Task: estimate the mBJ result for K₃CrF₆ [#225].
Answer: total magnetic moment 3.0 μB/formula unit

Q: What does r2SCAN meta-GGA give for ScIrGe [#62]?
A: The magnetic moment per formula unit is 0.00 μB.

Task: estimate the r2SCAN meta-GGA result for HfZrPt₂ [#38].
Answer: magnetic moment 0.00 μB/formula unit

Task: estimate the WC result for Fe4Ir2GaGe [P-4m2].
Answer: net moment 9.80 μB/formula unit